Na4HfSe4 (P42/nmc), face: (0 0 1)
functional: r2SCAN+rVV10
flatness of the equilibrium crystal shape: 1
particle sphericity from the Wulff construction: 0.84